## Mn6O11F [Amm2]
r2SCAN+U results
computed whole band gap of the insulating spin: 0.96 eV

## SrLaN2 [C2/m]
r2SCAN results
computed whole band gap of the insulating spin: 0.33 eV